compound, theory, remark, result
cubic YSe(100)/hexagonal Cr₂AlC(0001), r2SCAN+rVV10, -, interfacial work of separation 2.35 J m-2; d_min (film–substrate) 2.49 Å; ΔΦ (YSe relative to Cr₂AlC) -2.02 eV
orthorhombic SrRuO₃(010)/cubic Fe(100), r2SCAN+rVV10, -, interfacial work of separation 4.42 J m-2; d_min (film–substrate) 1.86 Å; ΔΦ (SrRuO₃ relative to Fe) 1.13 eV
orthorhombic V₂MoO₈(010)/trigonal HfS₂(0001), r2SCAN+rVV10, -, interfacial work of separation 0.29 J m-2; d_min (film–substrate) 2.97 Å; interface dipole 0.46 eV
hexagonal ZnS(101̄0) [4H polytype]/orthorhombic K₂Se₃(110), r2SCAN+rVV10, -, interfacial work of separation 0.33 J m-2; d_min (film–substrate) 2.45 Å; interface dipole 0.99 eV
interface between Na(110) and N-ended TaN(0001) (tungsten carbide type), r2SCAN+rVV10, -, interfacial work of separation 2.25 J m-2; work of adhesion Wad (at most 2γ_metal) 0.53 J m-2; contact angle θ 0 °; vertical distance across the interface 1.65 Å
Fm-3m CaF2(111) on P4/nmm BaHBr(001), r2SCAN+rVV10, -, interfacial work of separation 0.194 J m-2; d_min (film–substrate) 2.90 Å; interface dipole -0.611 eV
spinel Co₃O₄(110)/tetragonal AlGaAs₂(112) [zincblende (110)], r2SCAN+rVV10, -, interfacial work of separation 1.86 J m-2; d_min (film–substrate) 1.78 Å; interface dipole -0.22 eV
hexagonal YCu₅(0001)/cubic VH₂(111), r2SCAN+rVV10, -, interfacial work of separation 2.68 J m-2; d_min (film–substrate) 2.22 Å; ΔΦ (YCu₅ relative to VH₂) -0.459 eV
cubic ThN(100)/corundum-type Mg₄Nb₂O₉(0001), r2SCAN+rVV10, this method failed a lab check: work of separation, interfacial work of separation 2.09 J m-2
monoclinic CuAl(001)/orthorhombic TiGe₂(111), r2SCAN+rVV10, -, interfacial work of separation 2.36 J m-2; d_min (film–substrate) 2.34 Å; ΔΦ (CuAl relative to TiGe₂) -0.03 eV
fcc Cu(111)/rhombohedral Ni₃C(011̄2), r2SCAN+rVV10, -, interfacial work of separation 3.87 J m-2; d_min (film–substrate) 2.39 Å; ΔΦ (Cu relative to Ni₃C) 0.271 eV
Pnma Mg2SiO4(101) on P63/mmc YCuO2(11-20), r2SCAN+rVV10, -, interfacial work of separation 1.97 J m-2; d_min (film–substrate) 2.00 Å; interface dipole -0.36 eV